DFT results

DFT (LDA) predicts that Cd4 Mg1 S1 Se5 Zn1 (Pm) has a unit cell volume (12 atoms) of 305.1 Å³ and a volume per atom of 25.42 Å³.
DFT (LDA) gives Al1 Ga2 P3 (P3m1) a cell volume (Z = 1) of 118.9 Å³.
r²SCAN+D3(BJ) gives C18H4Cl4N4S4 (P-1) a unit cell volume of 459.3 Å³ and a number of atoms in the cell of 34.
DFT-HSE06 gives GdYSiO5 (P21/c) a unit cell volume (Z = 4) of 407.0 Å³.
MACE-MPA-0 (machine-learned potential) predicts that Al1 As5 Ga5 P1 (P3m1) has a cell volume V (Z = 1) of 278.5 Å³ and a volume per atom of 23.21 Å³.
SOGGA predicts that Ga2 Pt2 Sr1 Y1 (P-3m1) has a unit-cell volume (Z = 1) of 127.1 Å³.
RPBE gives orthorhombic CaZrO3 (Pnma) a unit cell volume (Z = 4) of 269.8 Å³.
DFT-r2SCAN gives Ba1 Li1 Sn2 (Cmcm) a cell volume of 470.9 Å³ and a number of atoms in the cell of 16.